DFT results

r2SCAN run on BaB5O7F3 (#36) (remark: signs depend on the cell's orientation) finished: ionic contribution to the clamped EO tensor element r51 = 0.68 pm/V, ionic contribution to the clamped EO tensor element r13 = 0.34 pm/V, ionic contribution to the clamped EO tensor element r33 = -0.14 pm/V, ionic contribution to the clamped EO tensor element r42 = -0.09 pm/V, ionic contribution to the clamped EO tensor element r23 = 0.20 pm/V
r2SCAN run on PtCaTeO6 (#149) (remark: signs depend on the cell's orientation) finished: ionic contribution to the clamped EO tensor element r22 = -0.12 pm/V, ionic contribution to the clamped EO tensor element r41 = -0.09 pm/V
r2SCAN run on calcium borohydride borate (#36) (remark: signs depend on the cell's orientation) finished: ionic contribution to the clamped EO tensor element r13 = -0.34 pm/V, ionic contribution to the clamped EO tensor element r51 = -0.14 pm/V, ionic contribution to the clamped EO tensor element r33 = 0.19 pm/V, ionic contribution to the clamped EO tensor element r42 = -0.10 pm/V, ionic contribution to the clamped EO tensor element r23 = -0.13 pm/V
r2SCAN and r2SCAN+rVV10 run on TaAu3Te4 (#215) (remark: signs depend on the cell's orientation) finished: ionic contribution to the clamped EO tensor element r41 = -0.77 pm/V
r2SCAN run on Al2InN3 (#36) (remark: signs depend on the cell's orientation) finished: ionic contribution to the clamped EO tensor element r33 = -1.93 pm/V, ionic contribution to the clamped EO tensor element r13 = 0.80 pm/V, ionic contribution to the clamped EO tensor element r51 = 0.48 pm/V, ionic contribution to the clamped EO tensor element r23 = 0.80 pm/V, ionic contribution to the clamped EO tensor element r42 = 0.42 pm/V
r2SCAN and r2SCAN+rVV10 run on AgCN (R3m) (remark: signs depend on the cell's orientation) finished: ionic contribution to the clamped EO tensor element r22 = -1.54 pm/V, ionic contribution to the clamped EO tensor element r51 = 1.27 pm/V, ionic contribution to the clamped EO tensor element r33 = 0.43 pm/V, ionic contribution to the clamped EO tensor element r13 = 0.14 pm/V
r2SCAN run on BiAlPt2Zr2 (#122) (remark: signs depend on the cell's orientation) finished: ionic contribution to the clamped EO tensor element r41 = 0.35 pm/V, ionic contribution to the clamped EO tensor element r63 = 0.42 pm/V
r2SCAN and r2SCAN+rVV10 run on Rb2Se2 (#189) (remark: signs depend on the cell's orientation) finished: ionic contribution to the clamped EO tensor element r11 = -0.25 pm/V
r2SCAN run on BeCd4S5 (#82) (remark: signs depend on the cell's orientation) finished: ionic contribution to the clamped EO tensor element r41 = -0.77 pm/V, ionic contribution to the clamped EO tensor element r63 = -0.64 pm/V, ionic contribution to the clamped EO tensor element r51 = -0.55 pm/V, ionic contribution to the clamped EO tensor element r13 = -0.53 pm/V
r2SCAN and r2SCAN+rVV10 run on silicon monotelluride (#8) (remark: signs depend on the cell's orientation) finished: ionic contribution to the clamped EO tensor element r33 = 18.5 pm/V, ionic contribution to the clamped EO tensor element r31 = -7.41 pm/V, ionic contribution to the clamped EO tensor element r53 = -7.93 pm/V, ionic contribution to the clamped EO tensor element r13 = 9.50 pm/V, ionic contribution to the clamped EO tensor element r11 = -3.43 pm/V, ionic contribution to the clamped EO tensor element r51 = 2.97 pm/V
r2SCAN run on Sc2Ba2O5 (#46) (remark: signs depend on the cell's orientation) finished: ionic contribution to the clamped EO tensor element r33 = -1.96 pm/V, ionic contribution to the clamped EO tensor element r13 = 1.69 pm/V, ionic contribution to the clamped EO tensor element r51 = 1.33 pm/V, ionic contribution to the clamped EO tensor element r42 = 0.48 pm/V, ionic contribution to the clamped EO tensor element r23 = 0.34 pm/V
r2SCAN run on Bi2Ni4Ti3Sb2 (#121) (remark: signs depend on the cell's orientation) finished: ionic contribution to the clamped EO tensor element r41 = -0.47 pm/V, ionic contribution to the clamped EO tensor element r63 = -0.52 pm/V
r2SCAN run on indium monosulfide (#160) (remark: signs depend on the cell's orientation) finished: ionic contribution to the clamped EO tensor element r33 = 16.9 pm/V, ionic contribution to the clamped EO tensor element r22 = -5.50 pm/V, ionic contribution to the clamped EO tensor element r51 = 1.51 pm/V, ionic contribution to the clamped EO tensor element r13 = -2.66 pm/V
r2SCAN and r2SCAN+rVV10 run on cinnabar-type mercury selenide (#154) (remark: signs depend on the cell's orientation) finished: ionic contribution to the clamped EO tensor element r11 = 2.68 pm/V, ionic contribution to the clamped EO tensor element r41 = -0.94 pm/V
r2SCAN run on Ti3TeO8 (#1) (remark: signs depend on the cell's orientation) finished: ionic contribution to the clamped EO tensor element r22 = 2.52 pm/V, ionic contribution to the clamped EO tensor element r42 = -1.56 pm/V, ionic contribution to the clamped EO tensor element r31 = -1.34 pm/V, ionic contribution to the clamped EO tensor element r11 = -2.00 pm/V, ionic contribution to the clamped EO tensor element r41 = -1.77 pm/V, ionic contribution to the clamped EO tensor element r51 = 1.28 pm/V
r2SCAN run on Cd2MgS3 (#44) (remark: signs depend on the cell's orientation) finished: ionic contribution to the clamped EO tensor element r13 = 0.87 pm/V, ionic contribution to the clamped EO tensor element r51 = 0.85 pm/V, ionic contribution to the clamped EO tensor element r42 = -0.66 pm/V, ionic contribution to the clamped EO tensor element r23 = -0.55 pm/V, ionic contribution to the clamped EO tensor element r33 = 0.07 pm/V